First-principles data

Y2BaS3 in P-3m1; r2SCAN; distance to the convex hull 19 meV/atom; cohesion energy 5.49 eV atom⁻¹; DOS(E_F) 0.35 per eV per atom; band value of the electronic specific heat coefficient 4.98 mJ/(mol K²); D_calc 4.70 g/cm3
Zn16RhLa2 in R3m; r2SCAN; distance to the convex hull 9 meV/atom; cohesion energy 2.27 eV atom⁻¹; DOS(E_F) 0.42 per eV per atom; band value of the electronic specific heat coefficient 18.8 mJ/(mol K²); D_calc 7.69 g/cm3
Sr2Mg2Zn15 in R-3m; r2SCAN; distance to the convex hull 36 meV/atom; cohesion energy 1.72 eV atom⁻¹; DOS(E_F) 0.37 per eV per atom; band value of the electronic specific heat coefficient 16.5 mJ/(mol K²); D_calc 6.14 g/cm3
MAX-phase GaZr2C; r2SCAN; distance to the convex hull 38 meV/atom; cohesion energy 6.29 eV atom⁻¹; DOS(E_F) 0.30 per eV per atom; band value of the electronic specific heat coefficient 2.80 mJ/(mol K²); D_calc 6.45 g/cm3